Simulation summary

Li3SmTl4 (#51) by r2SCAN meta-GGA => volume of the conventional unit cell 365.8 Å³, number of atoms in the cell 16
La3In2Ga (#164) by mBEEF => volume of the conventional unit cell (Z = 1) 173.1 Å³
Sc3PdGa (#63) by r2SCAN meta-GGA => volume of the conventional unit cell 393.4 Å³, number of atoms in the cell 20
rhombohedral Sb2Te3 by vdW-DF3-opt2 => volume of the conventional unit cell (hexagonal axes, 15 atoms) 488.0 Å³, volume per atom 32.53 Å³
SrPdPt3B (#191) by r2SCAN meta-GGA => volume of the conventional unit cell 200.5 Å³, number of atoms in the cell 12
Tl2BeSnSe4 (#82) by r²SCAN+rVV10 => volume of the conventional unit cell 437.1 Å³, number of formula units Z 2
MoReGaC (#164) by r2SCAN meta-GGA => volume of the conventional unit cell (Z = 2) 102.7 Å³
PbGe7 (Amm2) by PET-MAD-S 1.6 (machine-learned potential) => volume of the conventional unit cell (16 atoms) 405.6 Å³
SiB5C (Cm) by r2SCAN meta-GGA => volume of the conventional unit cell 236.6 Å³, number of atoms in the cell 28
Rb2CoSe2 (#72) by r2SCAN meta-GGA => volume of the conventional unit cell 635.8 Å³, number of atoms in the cell 20
Y4Se3SCl4 (#42) by r²SCAN+D3(BJ)-ATM => volume of the conventional unit cell 1356 Å³, number of formula units Z 4
Rb2KIrBr6 (#225) by AM05 => volume of the conventional unit cell 1395 Å³, number of atoms in the cell 40
ZnIn2TiN4 (#187) by PET-OMat-S (machine-learned potential) => volume of the conventional unit cell (Z = 1) 109.1 Å³, volume per atom 13.64 Å³
sphalerite-type CdSe by r2SCAN meta-GGA => volume of the conventional unit cell 229.9 Å³, number of formula units Z 4
Ta5Ti (#187) by PET-OMat-S (machine-learned potential) => volume of the conventional unit cell 110.1 Å³, number of formula units Z 1, volume per atom 18.35 Å³
ordered Cd0.6Zn0.4Te (#8) by DFT (PBEsol) => volume of the conventional unit cell 630.4 Å³, number of atoms in the cell 20, volume per atom 31.52 Å³